Computed values

Calculations on Sc3RhCo2 [#139] (I4/mmm ordered phase, 67% dissimilar pairs) with PBEsol+DMFT yield a Sommerfeld coefficient of 8.766 mJ/(mol K²).